Computed values

When Ga(111) on Ag2BaGeS4(110) is calculated with r2SCAN+rVV10, the shortest distance across is 2.36 Å and the interface dipole is 0.262 eV.